DFT results

Al₃Ni₄Co (Cmmm, no. 65); r²SCAN; cell volume (16 atoms): 183.2 Å³
GaAuSTe (R3m, no. 160); DFT-LDA; cell volume (hexagonal axes): 296.5 Å³; number of formula units Z: 3
MgCu2-type Al₂Tb; r²SCAN; volume of the unit cell: 484.6 Å³; number of formula units Z: 8
BeCaO₂ (P2₁2₁2₁, no. 19); HSE; unit cell volume (Z = 4): 161.3 Å³
Al₂CuRh₃ (P4/mmm, no. 123); MACE-MPA-0 (machine-learned potential); unit cell volume: 80.33 Å³; number of formula units Z: 1
ordered Hf₀.₅Ti₀.₅NiSi (R3m, no. 160); r²SCAN; cell volume (hexagonal axes): 270.0 Å³; number of atoms in the cell: 18
ZrLiCsF₆ (P-31c, no. 163); GGA-PBEsol; volume of the unit cell: 331.3 Å³; number of atoms in the cell: 18
4H-SnS₂; CHGNet 0.3.0+D3(BJ) (machine-learned potential); unit-cell volume (6 atoms): 134.9 Å³